Calculated properties

We ran r²SCAN+U and HSE06 on low-temperature 2H-MnBaO3 and found that its longitudinal e_max is 1.54 C/m², its maximum d33 over all directions is 7.5 pC/N, its maximum shear piezoelectric response d_shear is 4.3 pC/N, its hydrostatic d coefficient magnitude is 10.6 pC/N, its maximum g33 over all directions is 18.0 mV m/N and its largest thin-film piezoelectric coefficient e31,f is 0.32 C/m².
When orthorhombic CuCsS4 (P212121) is calculated with r²SCAN+rVV10 and r²SCAN, the longitudinal e_max is 0.07 C/m², the maximum d33 over all directions is 3.7 pC/N, the maximum shear piezoelectric response d_shear is 11.8 pC/N, the hydrostatic d coefficient magnitude is 0.0 pC/N, the maximum g33 over all directions is 60.2 mV m/N and the (k_t²)_max is 0.3 %.
We ran r2SCAN on tetragonal SnBeAg2S4 (I-4) and found that its longitudinal e_max is 0.31 C/m², its maximum d33 over all directions is 6.5 pC/N, its maximum shear piezoelectric response d_shear is 15.1 pC/N, its hydrostatic d coefficient magnitude is 0.0 pC/N, its maximum g33 over all directions is 73.9 mV m/N and its (k_t²)_max is 1.1 %.
We ran r2SCAN on Pb2Sb2O7 (Ima2) and found that its longitudinal e_max is 0.39 C/m², its maximum d33 over all directions is 2.0 pC/N, its maximum shear piezoelectric response d_shear is 3.8 pC/N, its hydrostatic d coefficient magnitude is 2.1 pC/N, its maximum g33 over all directions is 10.9 mV m/N and its (k_t²)_max is 0.3 %.
We ran r²SCAN+rVV10 and r²SCAN on SrCaZnSb2 (Cmc21) and found that its longitudinal e_max is 0.93 C/m², its maximum d33 over all directions is 21.9 pC/N, its maximum shear piezoelectric response d_shear is 27.5 pC/N, its hydrostatic d coefficient magnitude is 7.0 pC/N, its maximum g33 over all directions is 106 mV m/N and its (k_t²)_max is 7.8 %.
When hexagonal SnCuDy3S7 (P63) is calculated with r2SCAN, the longitudinal e_max is 0.84 C/m², the maximum d33 over all directions is 17.6 pC/N, the maximum shear piezoelectric response d_shear is 19.2 pC/N, the hydrostatic d coefficient magnitude is 5.8 pC/N, the maximum g33 over all directions is 121 mV m/N and the (k_t²)_max is 6.4 %.
When hexagonal AuAgY2O4 (P-6m2) is calculated with r2SCAN, the longitudinal e_max is 0.07 C/m², the maximum d33 over all directions is 0.6 pC/N, the maximum shear piezoelectric response d_shear is 1.2 pC/N, the hydrostatic d coefficient magnitude is 0.0 pC/N, the maximum g33 over all directions is 6.1 mV m/N and the (k_t²)_max is 0.0 %.
We ran r²SCAN+rVV10 and r²SCAN on tetragonal AlMg2AgTe4 (I-42m) and found that its longitudinal e_max is 0.14 C/m², its maximum d33 over all directions is 3.5 pC/N, its maximum shear piezoelectric response d_shear is 7.2 pC/N, its hydrostatic d coefficient magnitude is 0.0 pC/N, its maximum g33 over all directions is 48.4 mV m/N and its (k_t²)_max is 0.4 %.
We ran r2SCAN on monoclinic MgNa4Si2Se6 (C2) and found that its longitudinal e_max is 0.05 C/m², its maximum d33 over all directions is 1.6 pC/N, its maximum shear piezoelectric response d_shear is 3.6 pC/N, its hydrostatic d coefficient magnitude is 0.3 pC/N, its maximum g33 over all directions is 17.3 mV m/N and its (k_t²)_max is 0.1 %.
We ran r²SCAN+U and HSE06 on tetragonal NbCrMnO6 (P42nm) and found that its longitudinal e_max is 0.39 C/m², its maximum d33 over all directions is 1.6 pC/N, its maximum shear piezoelectric response d_shear is 3.9 pC/N, its hydrostatic d coefficient magnitude is 0.3 pC/N, its maximum g33 over all directions is 7.2 mV m/N and its (k_t²)_max is 0.2 %.
When Ca4Bi2Te (I-42d) is calculated with r²SCAN+rVV10 and r²SCAN, the longitudinal e_max is 0.25 C/m², the maximum d33 over all directions is 6.0 pC/N, the maximum shear piezoelectric response d_shear is 11.4 pC/N, the hydrostatic d coefficient magnitude is 0.0 pC/N, the maximum g33 over all directions is 36.7 mV m/N and the (k_t²)_max is 0.6 %.
When LiNbO3-type FeScO3 (R3c) is calculated with r²SCAN+U and HSE06, the longitudinal e_max is 1.35 C/m², the maximum d33 over all directions is 5.2 pC/N, the maximum shear piezoelectric response d_shear is 5.8 pC/N, the hydrostatic d coefficient magnitude is 4.9 pC/N, the maximum g33 over all directions is 28.1 mV m/N and the (k_t²)_max is 3.7 %.